[r2SCAN meta-GGA] rock-salt CoO (space group Fm-3m): unit cell volume (8 atoms) = 75.84 Å³, volume per atom = 9.480 Å³
[GGA-PBEsol] Ta2NbSi6 (space group C222): unit cell volume (18 atoms) = 258.1 Å³, volume per atom = 14.34 Å³
[r²SCAN+rVV10] CaPtCd (space group Pnma): unit cell volume = 260.6 Å³, number of formula units Z = 4
[r2SCAN meta-GGA] TmCuGa3 (space group I4mm, no. 107): volume of the conventional unit cell = 171.4 Å³, number of atoms in the cell = 10
[HSE06 hybrid DFT] BaYPd2Al4 (space group Amm2, no. 38): unit cell volume = 344.4 Å³, number of formula units Z = 2, volume per atom = 21.53 Å³
[SevenNet-0 (machine-learned potential)] Zn5In2O8 (space group I-4m2, no. 119): unit cell volume = 423.0 Å³, number of formula units Z = 2
[GFN1-xTB (tight binding)] SiSn (space group R-3m): cell volume (hexagonal axes) = 317.3 Å³, number of atoms in the cell = 12
[HISS] CaAu2Ge2 (space group I4/mmm, no. 139): conventional cell volume = 203.1 Å³, number of formula units Z = 2
[rVV10] VCo3 (space group P6_3/mmc, no. 194): cell volume V = 264.0 Å³, number of formula units Z = 6, volume per atom = 11.00 Å³
[r²SCAN+rVV10] Li2Ca5As2S3 (space group R-3m): unit cell volume (hexagonal axes) = 780.1 Å³, number of formula units Z = 3
[r2SCAN meta-GGA] ScCoRuIn (space group F-43m, no. 216): conventional cell volume (Z = 4) = 256.3 Å³
[PET-OMat-S (machine-learned potential)] Sc3CuO (space group Cmcm, no. 63): cell volume = 325.2 Å³, number of atoms in the cell = 20, volume per atom = 16.26 Å³
[AM05] Sr2Si5N8 (space group Pmn2_1, no. 31): cell volume V = 365.1 Å³, number of atoms in the cell = 30
[r2SCAN meta-GGA] EuZrN2 (space group R-3m, no. 166): volume of the conventional unit cell (hexagonal axes) = 166.8 Å³, number of formula units Z = 3
[r2SCAN meta-GGA] BaCr2F7 (space group C2, no. 5): unit cell volume (40 atoms) = 538.0 Å³
[GGA-PBEsol] Y2ZnMg (space group P4/mmm, no. 123): volume of the conventional unit cell = 96.72 Å³, number of formula units Z = 1
[SevenNet-l3i5 (machine-learned potential)] VTaSi4 (space group Amm2, no. 38): conventional cell volume (Z = 2) = 167.8 Å³
[SevenNet-0 (machine-learned potential)] Sr3PdCu (space group P2_1/m, no. 11): conventional cell volume = 341.8 Å³, number of formula units Z = 2
[r²SCAN+D3(BJ)] PoBiBr (space group P3m1, no. 156): unit cell volume (Z = 1) = 107.4 Å³
[r2SCAN meta-GGA] TiPd2In2 (space group Pmmn): cell volume V = 190.5 Å³, number of atoms in the cell = 10
[r2SCAN meta-GGA] Cu4In3Sn3Sb2 (space group Cm, no. 8): volume of the unit cell (24 atoms) = 526.4 Å³, volume per atom = 21.93 Å³
[rVV10] boron nitride (space group P-6m2, no. 187): unit cell volume = 36.34 Å³, number of atoms in the cell = 4, volume per atom = 9.086 Å³
[HSE06 hybrid DFT] W5Cu (space group Cmmm, no. 65): conventional cell volume (12 atoms) = 185.0 Å³, volume per atom = 15.42 Å³
[GGA-PBEsol] Ag5Pd3 (space group P2/m): volume of the conventional unit cell (Z = 1) = 126.1 Å³
[r2SCAN meta-GGA] Cd4Se3Te (space group Pmm2): unit cell volume = 242.7 Å³, number of formula units Z = 1
[DFT-LDA] MgRh5 (space group R32, no. 155): unit cell volume (hexagonal axes, 18 atoms) = 243.4 Å³
[r²SCAN+rVV10] Ni3BiN (space group P3): volume of the unit cell (Z = 4) = 289.8 Å³
[r2SCAN meta-GGA] Ti5AlPb2 (space group P4/mmm, no. 123): cell volume (8 atoms) = 152.4 Å³
[HSE06 hybrid DFT] ZnCd2Te3 (space group Cmc21): unit cell volume = 793.8 Å³, number of atoms in the cell = 24
[non-SCC DFTB (tight binding)] SiO2 (space group Cc): unit cell volume = 343.3 Å³, number of atoms in the cell = 24
[r2SCAN meta-GGA] TlPaF6 (space group R-3m, no. 166): volume of the conventional unit cell (hexagonal axes) = 448.3 Å³, number of formula units Z = 3
[r²SCAN+SOC] Y2ZnGa3Al4 (space group P-4m2, no. 115): volume of the conventional unit cell (10 atoms) = 188.6 Å³